Simulation summary

- C [Fd$\bar{3}$m, #227], $\mathrm{Al_{C}}$–$\mathrm{C_{i}}$ center: DFT-r2SCAN (remark: Al_C–C_i(+3) has rearranged away from the named sites; Al_C–C_i(+3) may not be converged; Al_C–C_i(+2) has rearranged away from the named sites) transition level above valence band (+3/+2) 0.12 eV
- SrLaSbTe [R3m, #160], $\mathrm{Va_{Te}}$: r2SCAN+rVV10 with HSE06 band edges (remark: further charges may be stable) transition level above valence band (+2/+1) 0.44 eV, transition level below conduction band (+2/+1) 0.47 eV
- Cd$_5$SeS$_4$ [R3m, #160], $\mathrm{Va_{Cd}}$, site 3a at 0 0 0: DFT-HSE06 (remark: further charges may be stable) transition level above valence band (+2/0) 0.37 eV, transition level below conduction band (+2/0) 1.34 eV, transition level above valence band (0/-1) 0.75 eV, transition level below conduction band (0/-1) 0.97 eV, transition level above valence band (-1/-2) 1.00 eV, transition level below conduction band (-1/-2) 0.72 eV
- Sn$_5$(BF$_4$)F$_9$ [P2$_1$/c, #14], $\mathrm{In_{Sn}}$, site 4e at 0.38 0.16 1.0: DFT-HSE06 transition level above valence band (+1/-1) 2.05 eV, transition level below conduction band (+1/-1) 2.88 eV
- moganite (SiO$_2$), $\mathrm{B_{Si}}$, site 8f at 0.17 0.25 0.15: DFT-HSE06 (remark: further charges may be stable) transition level above valence band (0/-1) 1.77 eV, transition level below conduction band (0/-1) 6.01 eV
- Bi4SnTe7 [P-3m1], Bi vacancy, site 2d at 1/3 2/3 0.16: DFT-HSE06 transition level above valence band (+1/-3) 0.22 eV, transition level below conduction band (+1/-3) 0.60 eV
- Cd4BeS5 [I-4], interstitial H: r2SCAN with HSE06 band edges transition level above valence band (+1/-1) 2.04 eV, transition level below conduction band (+1/-1) 0.56 eV
- MgBe2Te3 [Cc], Be vacancy, site 4a at 0.5 0.24 0.99: r2SCAN+rVV10 with HSE06 band edges (remark: further charges may be stable) transition level above valence band (-1/-2) 1.20 eV, transition level below conduction band (-1/-2) 1.55 eV
- Ba$_2$CaPd$_3$O$_6$ [Fmmm, #69], $\mathrm{La_{Ca}}$: r2SCAN with HSE06 band edges (remark: further charges may be stable) transition level above valence band (+1/0) 1.96 eV, transition level below conduction band (+1/0) 1.10 eV
- CaMg$_2$N$_2$ [P$\bar{3}$m1, #164], $\mathrm{Va_{Mg}}$: DFT-HSE06 transition level above valence band (-1/-2) 0.88 eV, transition level below conduction band (-1/-2) 2.37 eV
- Hf$_3$O$_3$N$_2$ [Cmcm, #63], $\mathrm{S_{N}}$: DFT-HSE06 transition level above valence band (+1/-1) 3.56 eV, transition level below conduction band (+1/-1) 1.02 eV, transition level above valence band (-1/-2) 4.26 eV, transition level below conduction band (-1/-2) 0.32 eV, transition level above valence band (-2/-3) 4.51 eV, transition level below conduction band (-2/-3) 0.07 eV
- ZnGa$_2$O$_4$ [Imma, #74], $\mathrm{Va_{Zn}}$: r2SCAN with HSE06 band edges (remark: further charges may be stable) transition level above valence band (-1/-2) 1.19 eV, transition level below conduction band (-1/-2) 2.18 eV